Computed values

We ran EAM (force field) on Ag4Co (Ibam) and found that its cell volume V (20 atoms) is 332.6 Å³. We ran PBEsol on GaSc5N6 (Amm2) and found that its cell volume V (24 atoms) is 308.1 Å³ and its volume per atom is 12.84 Å³. We ran r²SCAN+rVV10 on Gd5Bi3 (P63/mcm) and found that its cell volume V (16 atoms) is 475.0 Å³. We ran LDA on alpha-SnO (P4/nmm) and found that its cell volume V (4 atoms) is 66.67 Å³ and its volume per atom is 16.67 Å³. We ran PET-OMat-S (machine-learned potential) on La3Ru2Sn3 (C2/m) and found that its cell volume V (Z = 2) is 421.3 Å³ and its volume per atom is 26.33 Å³. We ran PBEsol on Mg2PdGa (P63/mmc) and found that its cell volume V is 141.8 Å³ and its number of formula units Z is 2. We ran PBE on AlVO4 (Cmmm) and found that its cell volume V (Z = 2) is 114.2 Å³. When FrCrSe2 (R-3m) is calculated with HSE06, the cell volume V (hexagonal axes, Z = 3) is 325.4 Å³. When PdNb31N32 (Pm-3m) is calculated with r²SCAN, the cell volume V (Z = 1) is 688.6 Å³. When SrAg4Sb2 (R-3m) is calculated with rev-vdW-DF2, the cell volume V (hexagonal axes, 21 atoms) is 485.9 Å³ and the volume per atom is 23.14 Å³. When SrTlB2O6 (R-3) is calculated with r²SCAN, the cell volume V (hexagonal axes, 30 atoms) is 392.3 Å³. When K4OBrI (I4mm) is calculated with r²SCAN, the cell volume V (Z = 2) is 462.4 Å³. We ran r²SCAN+rVV10 on K2AsTe3 (P21/c) and found that its cell volume V (Z = 4) is 901.9 Å³ and its volume per atom is 37.58 Å³. When Ru6CoCu (Pm-3) is calculated with r²SCAN, the cell volume V (Z = 1) is 106.9 Å³. When YCo2Al (Pmma) is calculated with r²SCAN, the cell volume V (8 atoms) is 134.0 Å³ and the volume per atom is 16.75 Å³. We ran HISS on Ir4As4TeSe3 (R3) and found that its cell volume V (hexagonal axes) is 643.6 Å³ and its number of formula units Z is 3. We ran HSE06 on La4Au2Zn5Ag (Fmm2) and found that its cell volume V (Z = 4) is 1136 Å³ and its volume per atom is 23.66 Å³. When CuNCO (P21/m) is calculated with rev-vdW-DF2, the cell volume V (8 atoms) is 109.9 Å³. We ran PET-OMat-S (machine-learned potential) on TiNbWN3 (Imm2) and found that its cell volume V is 123.6 Å³, its number of formula units Z is 2 and its volume per atom is 10.30 Å³. When Nb2Fe3Al (P63/mmc) is calculated with r²SCAN, the cell volume V (Z = 2) is 165.5 Å³ and the volume per atom is 13.79 Å³. We ran r²SCAN on Sr3PbO4 (Pm-3m) and found that its cell volume V (8 atoms) is 138.4 Å³. We ran r²SCAN+rVV10 on CsPS4 (C2/m) and found that its cell volume V is 689.3 Å³, its number of atoms in the cell is 24 and its volume per atom is 28.72 Å³. When RhOF (Pmmn) is calculated with r²SCAN+rVV10, the cell volume V is 68.22 Å³ and the number of formula units Z is 2. When In2Ga2AlP5 (R3m) is calculated with PBEsol, the cell volume V (hexagonal axes, 30 atoms) is 666.9 Å³. We ran r²SCAN+rVV10 on Rb2CaMn4P4 (I4/mmm) and found that its cell volume V is 465.5 Å³ and its number of atoms in the cell is 22. We ran EAM (force field) on Co2PdNi2 (R-3m) and found that its cell volume V (hexagonal axes) is 179.3 Å³, its number of formula units Z is 3 and its volume per atom is 11.96 Å³. When SrMg2AsBi (P3m1) is calculated with PBEsol, the cell volume V is 139.4 Å³, the number of atoms in the cell is 5 and the volume per atom is 27.87 Å³. When L12 Ni3Fe (Pm-3m) is calculated with SCAN, the cell volume V is 42.78 Å³ and the number of atoms in the cell is 4. When Sr3Ge2 (P4/mbm) is calculated with r²SCAN, the cell volume V is 323.0 Å³ and the number of formula units Z is 2. We ran r²SCAN+rVV10 on TlGeAsTe3 (P21/m) and found that its cell volume V is 360.0 Å³ and its number of atoms in the cell is 12. When Ti2Rh3Cu (P-3m1) is calculated with PET-OMat-S (machine-learned potential), the cell volume V is 171.0 Å³ and the number of atoms in the cell is 12. We ran PBEsol on Al5As4Sb (R3m) and found that its cell volume V (hexagonal axes) is 724.0 Å³ and its number of formula units Z is 3.